[DFT-r2SCAN] AgRu(PO4)2 in No. 12: heat capacity at constant volume (50 K) = 36 J/(mol K), heat capacity at constant volume (100 K) = 83 J/(mol K), heat capacity at constant volume (200 K) = 156 J/(mol K), heat capacity at constant volume (298 K) = 200 J/(mol K), heat capacity at constant volume (600 K) = 262 J/(mol K), heat capacity at constant volume (1000 K) = 284 J/(mol K)
[r²SCAN+rVV10] Ba2AgBi in No. 225: heat capacity at constant volume (50 K) = 75.6 J/(mol K), heat capacity at constant volume (100 K) = 92.4 J/(mol K), heat capacity at constant volume (200 K) = 98.0 J/(mol K), heat capacity at constant volume (298 K) = 98.8 J/(mol K), heat capacity at constant volume (600 K) = 99.6 J/(mol K), heat capacity at constant volume (1000 K) = 99.6 J/(mol K)